{"compound": "VKOBr₄", "space_group": "C2, No. 5", "method": "r2SCAN+rVV10", "Br 4p PDOS per atom integrated over occupied states": 5.4, "occupied Br 4p band center relative to the valence band maximum [eV]": -1.54}